3R-NbS2 (R3m)
functional: GFN1-xTB (tight binding)
remark: doubtful: it relaxed to a cell whose proportions differ from the given one's by over 8%
unit-cell volume (hexagonal axes, Z = 3): 143.6 Å³

SrAlSbO4 (Pccn)
functional: r2SCAN
unit-cell volume (Z = 8): 878.6 Å³

TiAl (Cmcm)
functional: HSEsol
unit-cell volume (8 atoms): 127.1 Å³

Hg3S2Se (P63mc)
functional: r2SCAN
remark: doubtful
unit-cell volume: 327.9 Å³
number of formula units Z: 2
volume per atom: 27.33 Å³

MgZn2Se3 (I-4m2)
functional: r2SCAN
unit-cell volume (Z = 2): 286.6 Å³
volume per atom: 23.88 Å³

HfNb2O7 (Cm)
functional: r2SCAN+rVV10
unit-cell volume: 841.8 Å³
number of atoms in the cell: 60
volume per atom: 14.03 Å³

ReCoGe (P-62m)
functional: PET-OMat-S (machine-learned potential)
unit-cell volume (Z = 3): 118.7 Å³
volume per atom: 13.19 Å³

Hf2PbSiO8 (Cmm2)
functional: MACE-MPA-0 (machine-learned potential)
unit-cell volume (Z = 2): 285.1 Å³

Au7Cu (I4/mmm)
functional: BEEF-vdW
unit-cell volume: 286.3 Å³
number of atoms in the cell: 16
volume per atom: 17.89 Å³

CaBe2As2 (P-3m1)
functional: PBEsol
unit-cell volume: 86.14 Å³
number of atoms in the cell: 5

Ca6PdSb2 (P-62m)
functional: r2SCAN+rVV10
unit-cell volume: 267.2 Å³
number of atoms in the cell: 9

rock salt CoO
functional: HSEsol
unit-cell volume: 74.24 Å³
number of formula units Z: 4

WPtAl2 (P4/mmm)
functional: r2SCAN
unit-cell volume: 58.24 Å³
number of formula units Z: 1

K4Nb2S11 (Pca21)
functional: optB86b-vdW
unit-cell volume (Z = 4): 1731 Å³

Fe3Co3Pt4 (P3m1)
functional: MACE-MPA-0 (machine-learned potential)
unit-cell volume (Z = 1): 135.1 Å³

LiYAg2Sb2 (P-3m1)
functional: r2SCAN
unit-cell volume: 133.3 Å³
number of atoms in the cell: 6

CuSi2AsP2 (Cc)
functional: r2SCAN+rVV10
unit-cell volume (24 atoms): 445.4 Å³

double perovskite Cs2NaLaCl6
functional: optB88-vdW
unit-cell volume: 1314 Å³
number of formula units Z: 4
volume per atom: 32.86 Å³

LuScTe (P4/nmm)
functional: PBEsol
unit-cell volume (Z = 2): 138.4 Å³
volume per atom: 23.07 Å³

MnScO3 (P21/c)
functional: r2SCAN+U
unit-cell volume (Z = 4): 210.8 Å³

TiNbSi4 (F222)
functional: r2SCAN+rVV10
unit-cell volume: 341.0 Å³
number of atoms in the cell: 24

Chevrel-phase Mo3S4
functional: non-SCC DFTB+LJ (tight binding)
remark: doubtful: it relaxed to a cell whose proportions differ from the given one's by over 8%
unit-cell volume (hexagonal axes): 906.9 Å³
number of atoms in the cell: 42

ZnCdHg8S4Se6 (C222)
functional: r2SCAN
unit-cell volume: 1093 Å³
number of atoms in the cell: 40
volume per atom: 27.33 Å³

Ta2CrN3 (P-6)
functional: PBEsol
unit-cell volume (Z = 1): 62.68 Å³

Mn3NiPt4 (I4/mmm)
functional: r2SCAN
unit-cell volume: 228.3 Å³
number of atoms in the cell: 16

Ca2AuO2Cl (R-3m)
functional: PET-MAD-S 1.6 (machine-learned potential)
unit-cell volume (hexagonal axes, Z = 3): 342.0 Å³

KGe3P3 (Pmc21)
functional: PET-MAD-S 1.6+D3(BJ) (machine-learned potential)
unit-cell volume (14 atoms): 348.3 Å³

Hf3Te (I-4)
functional: HSE06
unit-cell volume (32 atoms): 705.9 Å³

2H-CuScO2 (P63/mmc)
functional: HSE06
unit-cell volume: 102.2 Å³
number of atoms in the cell: 8

Ba3Fe2PbO9 (P-3m1)
functional: PET-OMat-S (machine-learned potential)
remark: not the ground state
unit-cell volume: 212.1 Å³
number of formula units Z: 1
volume per atom: 14.14 Å³

IrAlO4 (I41md)
functional: MACE-MPA-0 (machine-learned potential)
unit-cell volume: 242.3 Å³
number of atoms in the cell: 24
volume per atom: 10.09 Å³

Ca3Zn8In (R3m)
functional: r2SCAN
unit-cell volume (hexagonal axes): 683.6 Å³
number of formula units Z: 3